{"compound": "Ge2SeTe", "space_group": "Cm", "method": "SevenNet-l3i5 (machine-learned potential)", "cell volume V [Å³]": 208.6, "number of formula units Z": 2}
{"compound": "Mo2SiN", "space_group": "P4/mmm", "method": "PET-OMat-S (machine-learned potential)", "unit cell volume (4 atoms) [Å³]": 52.23}
{"compound": "CdPb3S4", "space_group": "Pm-3m", "method": "BLYP", "conventional cell volume [Å³]": 217.9, "number of formula units Z": 1}
{"compound": "intermetallic WMo2", "space_group": "P-1", "method": "MACE-MPA-0 (machine-learned potential)", "volume of the conventional unit cell (Z = 2) [Å³]": 94.78}
{"compound": "RhTeBr", "space_group": "Pnma", "method": "DFT (r2SCAN)", "unit-cell volume (12 atoms) [Å³]": 299.2}
{"compound": "Hf2Zr7N10 (hafnium zirconium nitride)", "space_group": "R-3m", "method": "DFT (r2SCAN)", "unit-cell volume (hexagonal axes) [Å³]": 697.7, "number of formula units Z": 3}
{"compound": "Cd5Cu3", "space_group": "I4mm", "method": "r2SCAN+D3(BJ)-ATM", "cell volume V (Z = 2) [Å³]": 269.6}
{"compound": "SrPdF6", "space_group": "R-3", "method": "DFT (r2SCAN)", "volume of the unit cell (hexagonal axes) [Å³]": 363.6, "number of formula units Z": 3, "volume per atom [Å³]": 15.15}
{"compound": "molybdenum diselenide", "space_group": "R-3m", "method": "rVV10", "cell volume (hexagonal axes) [Å³]": 188.7, "number of formula units Z": 3, "volume per atom [Å³]": 20.97}
{"compound": "intermetallic WCu", "space_group": "P-1", "method": "DFT (r2SCAN)", "conventional cell volume [Å³]": 666.7, "number of atoms in the cell": 48}
{"compound": "ordered CaCuAs0.5Sb0.5", "space_group": "Amm2", "method": "hybrid DFT (HSE06)", "unit cell volume (12 atoms) [Å³]": 263.2}
{"compound": "tetragonal BTO", "space_group": "P4mm", "method": "DFT (PBEsol)", "volume of the unit cell [Å³]": 63.28, "number of atoms in the cell": 5}
{"compound": "CsCdPdBr6 (cesium cadmium palladium bromide)", "space_group": "C2", "method": "r2SCAN+rVV10", "volume of the conventional unit cell [Å³]": 655.0, "number of atoms in the cell": 18, "volume per atom [Å³]": 36.39}
{"compound": "Pd3Sb (palladium antimonide)", "space_group": "I4/mmm", "method": "DFT (r2SCAN)", "unit-cell volume (8 atoms) [Å³]": 129.8}
{"compound": "Lu2AsBi", "space_group": "R-3m", "method": "MACE-MPA-0 (machine-learned potential)", "unit cell volume (hexagonal axes, 12 atoms) [Å³]": 315.8}
{"compound": "Mn4PbSb3 (manganese lead antimonide)", "space_group": "P6_3/mmc", "method": "DFT (r2SCAN)", "volume of the conventional unit cell [Å³]": 352.6, "number of formula units Z": 2, "volume per atom [Å³]": 22.04}
{"compound": "SnNbSe2 (tin niobium selenide)", "space_group": "R-3m", "method": "DFT (r2SCAN)", "volume of the conventional unit cell (hexagonal axes) [Å³]": 287.0, "number of atoms in the cell": 12, "volume per atom [Å³]": 23.92}
{"compound": "Pb2BiTaO6", "space_group": "P4/mmm", "method": "DFT (PBEsol)", "volume of the unit cell [Å³]": 150.0, "number of atoms in the cell": 10}
{"compound": "intermetallic Au4CuIn", "space_group": "P3m1", "method": "SevenNet-0 (machine-learned potential)", "unit-cell volume [Å³]": 108.1, "number of formula units Z": 1, "volume per atom [Å³]": 18.01}
{"compound": "In2Al2P3Sb", "space_group": "Cm", "method": "GAM", "unit cell volume [Å³]": 407.3, "number of formula units Z": 2}
{"compound": "bismuth selenochloride", "space_group": "Pnma", "method": "r2SCAN+D4", "unit cell volume (12 atoms) [Å³]": 373.7, "volume per atom [Å³]": 31.14}
{"compound": "SnGeSi2O8", "space_group": "Pm", "method": "SevenNet-l3i5+D3(BJ) (machine-learned potential)", "conventional cell volume [Å³]": 111.9, "number of formula units Z": 1}
{"compound": "Ga2B5N6P", "space_group": "R3m", "method": "DFT (r2SCAN)", "cell volume (hexagonal axes, Z = 3) [Å³]": 346.6, "volume per atom [Å³]": 8.252}
{"compound": "ordered Sn0.5Si6.5C", "space_group": "P-42m", "method": "MACE-MPA-0 (machine-learned potential)", "volume of the conventional unit cell (16 atoms) [Å³]": 290.0, "volume per atom [Å³]": 18.12}
{"compound": "K2RbYI6", "space_group": "R3", "method": "PET-MAD-S 1.6 (machine-learned potential)", "volume of the conventional unit cell (hexagonal axes) [Å³]": 1479, "number of formula units Z": 3, "volume per atom [Å³]": 49.31}
{"compound": "intermetallic InAuSn8", "space_group": "C222", "method": "DFT-LDA", "volume of the unit cell (20 atoms) [Å³]": 512.1, "volume per atom [Å³]": 25.61}
{"compound": "C6H8B2Se4", "space_group": "P-1", "method": "rVV10", "cell volume V (20 atoms) [Å³]": 276.7, "volume per atom [Å³]": 13.83}
{"compound": "ZrMnGe", "space_group": "P-62m", "method": "DFT (PBEsol)", "volume of the unit cell (9 atoms) [Å³]": 143.8, "volume per atom [Å³]": 15.98}
{"compound": "Y5Cu4Ga", "space_group": "P4/mmm", "method": "DFT (r2SCAN)", "unit cell volume [Å³]": 211.8, "number of atoms in the cell": 10}
{"compound": "ZnMoS4 (zinc molybdenum sulfide)", "space_group": "P2/c", "method": "rVV10", "unit cell volume (12 atoms) [Å³]": 252.5}
{"compound": "lithium hexafluoroferrate(III)", "space_group": "R-3", "method": "r2SCAN+U", "unit-cell volume (hexagonal axes, 60 atoms) [Å³]": 622.8}
{"compound": "In2N (indium nitride)", "space_group": "P3m1", "method": "DFT (r2SCAN)", "volume of the unit cell (12 atoms) [Å³]": 234.4}